Calculated properties

Compound, Symmetry, Method, Remark, Result
C₁₁H₁₆BNO₄, "P2₁, #4", r2SCAN+rVV10, -, unit cell volume 574.2 Å³; number of formula units Z 2
La2C3, I-43d, r2SCAN, -, unit cell volume (40 atoms) 689.6 Å³; volume per atom 17.24 Å³
BaTcP, P4/nmm, PBEsol, -, unit cell volume (6 atoms) 160.1 Å³
RbPtSb, "P2₁3, #198", r2SCAN, -, unit cell volume 371.3 Å³; number of formula units Z 4; volume per atom 30.94 Å³
TiTe₅, "Cmcm, #63", r2SCAN+D4, -, unit cell volume 776.2 Å³; number of formula units Z 4
monoclinic niobium ditelluride, -, rev-vdW-DF2, -, unit cell volume (Z = 6) 475.0 Å³
rutile ruthenium dioxide, -, PBEsol, -, unit cell volume (6 atoms) 61.46 Å³
Cd2SSe, I-42d, r2SCAN+rVV10, -, unit cell volume 426.4 Å³; number of formula units Z 4
AlW₂Mo₅, "I4/mmm, #139", PET-OMat-S (machine-learned potential), -, unit cell volume 252.1 Å³; number of formula units Z 2
Cr₄Ni, "Fmmm, #69", PET-OMat-S (machine-learned potential), -, unit cell volume (Z = 4) 227.4 Å³
Ni₂Cu₃Al₃, "C2/m, #12", r2SCAN, -, unit cell volume 195.5 Å³; number of formula units Z 2
hexagonal germanium dioxide, -, PET-MAD-S 1.6 (machine-learned potential), -, unit cell volume 123.2 Å³; number of formula units Z 3
SnS (tin monosulfide), "Pnma, #62", HSE06+D3, -, unit cell volume (8 atoms) 184.4 Å³; volume per atom 23.05 Å³
RbRuF₆ (rubidium hexafluororuthenate(V)), "R-3m, #166", r2SCAN, -, "unit cell volume (hexagonal axes, 24 atoms) 389.3 Å³"
C₄H₆N₄O₃Te₂, "P-1, #2", rVV10, -, unit cell volume (38 atoms) 470.7 Å³
ZrGeSi, Cmcm, r2SCAN, -, unit cell volume 210.2 Å³; number of formula units Z 4
L12 AlPt₃, -, PET-OMat-S (machine-learned potential), -, unit cell volume 60.14 Å³; number of atoms in the cell 4; volume per atom 15.04 Å³
AuS (gold monosulfide), "P2₁/c, #14", AM05, doubtful: it relaxed to a cell whose proportions differ from the given one's by over 8%, unit cell volume 154.5 Å³; number of atoms in the cell 8
LaScO₃ (lanthanum scandate), "P2/m, #10", rev-vdW-DF2, -, unit cell volume 140.4 Å³; number of formula units Z 2; volume per atom 14.04 Å³
Tl₄CdTe₃, "I4/mcm, #140", r2SCANh, -, unit cell volume 1006 Å³; number of formula units Z 4; volume per atom 31.45 Å³
MgAl2HfO6, R32, r2SCAN, -, unit cell volume (hexagonal axes) 280.7 Å³; number of formula units Z 3
ZrNb₄, "C2/m, #12", HSE06, -, unit cell volume (10 atoms) 187.8 Å³
Li₄Cr₃O₈, "C2, #5", r2SCAN+U, -, unit cell volume 265.5 Å³; number of atoms in the cell 30
ScIn₂BN₄, "P3m1, #156", r2SCAN, -, unit cell volume (8 atoms) 105.0 Å³; volume per atom 13.12 Å³
YSc₂AgC, "P4/mmm, #123", r2SCAN, -, unit cell volume (5 atoms) 100.1 Å³; volume per atom 20.02 Å³
ordered Ba₀.₅Ca₀.₅AlSi, "P-6m2, #187", r2SCAN, -, unit cell volume (6 atoms) 148.3 Å³
TaCoSi, "Pnma, #62", r2SCAN, -, unit cell volume 156.4 Å³; number of atoms in the cell 12
FeCrF₆, "R-3, #148", PBE0, -, unit cell volume (hexagonal axes) 309.8 Å³; number of atoms in the cell 24
Co₂RhIr, "P4mm, #99", r2SCAN, -, unit cell volume 50.28 Å³; number of atoms in the cell 4; volume per atom 12.57 Å³
Cm₂SeCl₄, "C2/c, #15", r2SCAN+rVV10, -, unit cell volume 704.5 Å³; number of atoms in the cell 28; volume per atom 25.16 Å³
TlOH·H₂O, "Cmc2₁, #36", optB86b-vdW, -, unit cell volume (Z = 4) 277.2 Å³
FeGa₅, "I4/mcm, #140", r2SCAN, -, unit cell volume (Z = 4) 383.8 Å³